Formula & Symmetry & Theory & Formation energy [eV/atom] & experimental value \\
\hline
AgZn$_{3}$Ca$_{6}$Ba$_{2}$ & I4mm & PET-OMAD-S (machine-learned potential) & -0.13 & - \\
hexagonal GeSb4Te7 & P-3m1 & r2SCAN+D4 & -0.11 & formation enthalpy = -135.32 kJ/mol (layered tetradymite-like, 298 K, silver-saturated, extrapolated from 455-505 K, EMF of galvanic cells) \\